Simulation summary

Crystal; Space group; Functional; Result
Li6CoF8; Fm-3m; r²SCAN+U; "DOS effective mass md* of the conduction band 33 mₑ; conduction band effective density of states Nc at room temperature 4.8e+21 cm^-3; energy separation to the next conduction band of the same spin 1.37 eV; density-of-states mass md* for holes 33 mₑ; 300 K effective density of valence-band states NV 4.8e+21 cm^-3; VB1–VB2 splitting in the spin channel of the VBM 0.00 eV"
ScLiCs2Sb2; Ibam, orthorhombic; r²SCAN+rVV10; "DOS effective mass md* of the conduction band 1.7 mₑ; conduction band effective density of states Nc at room temperature 5.4e+19 cm^-3; ΔE to next CB 0.08 eV; hole effective mass mp* 0.86 mₑ; density-of-states mass md* for holes 1.7 mₑ; 300 K effective density of valence-band states NV 5.4e+19 cm^-3"
CsAcH2F6; C2/c, monoclinic; r²SCAN; "DOS effective mass md* of the conduction band 0.49 mₑ; conduction band effective density of states Nc at room temperature 8.6e+18 cm^-3; ΔE to next CB 1.13 eV; hole effective mass mp* 21 mₑ; density-of-states mass md* for holes 18 mₑ; 300 K effective density of valence-band states NV 1.9e+21 cm^-3"
CsAuBr2F; I4/mmm; r²SCAN+rVV10; "DOS effective mass md* of the conduction band 1.1 mₑ; conduction band effective density of states Nc at room temperature 3e+19 cm^-3; ΔE to next CB 2.94 eV; hole effective mass mp* 0.099 mₑ; density-of-states mass md* for holes 0.80 mₑ; 300 K effective density of valence-band states NV 1.8e+19 cm^-3"
CsAsSe3; P2_1, monoclinic; r²SCAN+rVV10; "DOS effective mass md* of the conduction band 1.1 mₑ; conduction band effective density of states Nc at room temperature 2.8e+19 cm^-3; ΔE to next CB 0.30 eV; hole effective mass mp* 2.0 mₑ; density-of-states mass md* for holes 3.2 mₑ; 300 K effective density of valence-band states NV 1.4e+20 cm^-3"
AgTl2F8; C2/m, monoclinic; r²SCAN; "DOS effective mass md* of the conduction band 2.0 mₑ; conduction band effective density of states Nc at room temperature 7.1e+19 cm^-3; energy separation to the next conduction band of the same spin 0.75 eV; hole effective mass mp* 3.4 mₑ; density-of-states mass md* for holes 7.0 mₑ; 300 K effective density of valence-band states NV 4.7e+20 cm^-3"
Ti3MnO8; P6_3mc, hexagonal; r²SCAN+U; "DOS effective mass md* of the conduction band 8.8 mₑ; conduction band effective density of states Nc at room temperature 6.5e+20 cm^-3; energy separation to the next conduction band of the same spin 0.00 eV; E_CBM(opposite spin) − E_CBM 0.41 eV; hole effective mass mp* 5.1 mₑ; density-of-states mass md* for holes 5.8 mₑ"
CoC4N6; Pnnm, orthorhombic; r²SCAN; "DOS effective mass md* of the conduction band 2.6 mₑ; conduction band effective density of states Nc at room temperature 1e+20 cm^-3; energy separation to the next conduction band of the same spin 0.09 eV; E_CBM(opposite spin) − E_CBM 2.83 eV; hole effective mass mp* 5.8 mₑ; density-of-states mass md* for holes 8.8 mₑ"
K3Ag3Sb2; R-3m; r²SCAN+rVV10; "DOS effective mass md* of the conduction band 0.51 mₑ; conduction band effective density of states Nc at room temperature 9.2e+18 cm^-3; ΔE to next CB 0.81 eV; hole effective mass mp* 1.0 mₑ; density-of-states mass md* for holes 2.1 mₑ; 300 K effective density of valence-band states NV 7.6e+19 cm^-3"
BaNaSbSe3; P2_1/c, monoclinic; r²SCAN+rVV10; "DOS effective mass md* of the conduction band 1.1 mₑ; conduction band effective density of states Nc at room temperature 2.7e+19 cm^-3; ΔE to next CB 0.00 eV; hole effective mass mp* 2.2 mₑ; density-of-states mass md* for holes 2.2 mₑ; 300 K effective density of valence-band states NV 7.9e+19 cm^-3"
NaHg2InS4; I-42m; r²SCAN+rVV10; "DOS effective mass md* of the conduction band 0.15 mₑ; conduction band effective density of states Nc at room temperature 1.4e+18 cm^-3; ΔE to next CB 2.74 eV; hole effective mass mp* 0.79 mₑ; density-of-states mass md* for holes 0.81 mₑ; 300 K effective density of valence-band states NV 1.8e+19 cm^-3"
VNbMnO6; Pca2_1, orthorhombic; r²SCAN+U; "DOS effective mass md* of the conduction band 3.7 mₑ; conduction band effective density of states Nc at room temperature 1.8e+20 cm^-3; energy separation to the next conduction band of the same spin 0.00 eV; E_CBM(opposite spin) − E_CBM 0.34 eV; hole effective mass mp* 4.8 mₑ; density-of-states mass md* for holes 5.8 mₑ"